[MACE-MPA-0 (machine-learned potential)] YZn2AlGa in #22: unit-cell volume = 369.5 Å³, number of formula units Z = 4, volume per atom = 18.48 Å³
[PBE] Cs3TeF in #221: unit-cell volume (Z = 1) = 207.1 Å³
[r2SCAN+rVV10] V2OBr2 in P-3m1: unit-cell volume (5 atoms) = 87.75 Å³
[PBEsol] ordered InSn0.75Ge0.25Bi in #8: unit-cell volume (24 atoms) = 649.0 Å³
[AM05] zircon-type lutetium orthovanadate: unit-cell volume (24 atoms) = 307.5 Å³
[r2SCAN+rVV10] Be4GaAsTe4 in #44: unit-cell volume (Z = 2) = 448.4 Å³
[r2SCAN+U] MgCrVO4 in Imma: unit-cell volume = 295.1 Å³, number of atoms in the cell = 28
[r2SCAN+U] Hg3Ni3PdO8 in #12: unit-cell volume (30 atoms) = 382.5 Å³
[r2SCAN] Mg2Rh4InSn in P4/mmm: unit-cell volume (8 atoms) = 124.2 Å³
[r2SCAN+rVV10] CrVO4-type aluminum phosphate: unit-cell volume (Z = 4) = 229.2 Å³
[rev-vdW-DF2] BiAs2ScSe2Te4 in Pm: unit-cell volume = 569.4 Å³, number of atoms in the cell = 20
[LDA] ordered Sn0.25Si0.75 in #156: unit-cell volume = 91.19 Å³, number of atoms in the cell = 4
[r2SCAN] Zr5In6 in #71: unit-cell volume (22 atoms) = 501.2 Å³
[PET-OMat-S (machine-learned potential)] Cr2Pt3 in #139: unit-cell volume = 139.4 Å³, number of formula units Z = 2
[r2SCAN] La3CBi in #221: unit-cell volume = 142.7 Å³, number of formula units Z = 1
[PBEsol] Pd2InBi in #31: unit-cell volume = 156.0 Å³, number of formula units Z = 2
[r2SCAN] HgTl in #221: unit-cell volume = 56.32 Å³, number of atoms in the cell = 2, volume per atom = 28.16 Å³
[r2SCAN] Y9C in #194: unit-cell volume (Z = 2) = 609.6 Å³, volume per atom = 30.48 Å³
[MS0] CrS in P63/mmc (remark: not the ground state; doubtful): unit-cell volume (Z = 2) = 62.63 Å³
[r2SCAN+U] MgCoSn2V3(PO4)6 in #1: unit-cell volume (Z = 1) = 469.9 Å³, volume per atom = 12.70 Å³
[PET-OMat-S (machine-learned potential)] HfAlC2 in #123: unit-cell volume = 45.83 Å³, number of atoms in the cell = 4
[PBE] Zn3AlGaO6 in R3m: unit-cell volume (hexagonal axes, 33 atoms) = 369.5 Å³
[PBE] MgCu2TiTe4 in I-4: unit-cell volume (Z = 2) = 469.5 Å³
[LDA] CoCuIn2 in #123 (remark: not the ground state): unit-cell volume (Z = 1) = 59.53 Å³, volume per atom = 14.88 Å³